Calculated properties

According to r2SCAN+rVV10, SbSiTe3 (space group R-3) has a bulk modulus of 25 GPa. At the DFT (r2SCAN) level, K2Ti2O5 (space group C2/m) shows a bulk modulus of 69 GPa. According to DFT (r2SCAN), FeS$_6$Ti$_3$ (space group P$\bar{3}$1c) has a bulk modulus of 72 GPa. At the r2SCAN+rVV10 level, Al(HPO$_4$)(H$_2$PO$_4$)·H$_2$O (space group P2$_1$/c) shows a bulk modulus of 54 GPa.